BaPdSi₃ (space group I4mm) / r2SCAN / phonon energy below which half of the resistivity at 77 K lies 14 meV